r2SCAN meta-GGA run on Co4NiRh [#2] finished: magnetic moment on the nickel atom = 0.77 Bohr magnetons, magnetic moment on the rhodium atom = 0.79 Bohr magnetons
r2SCAN meta-GGA run on KTbP4O12 [#4] finished: avg. Bader charge (K) = 0.89 e, avg. Bader charge (Tb) = 2.39 e, avg. Bader charge (P) = 3.88 e, avg. Bader charge (O) = -1.57 e